DFT results

trigonal Sr4Rh2ZrO9 in P321, No. 150 / r2SCAN / bulk elastic modulus 111 GPa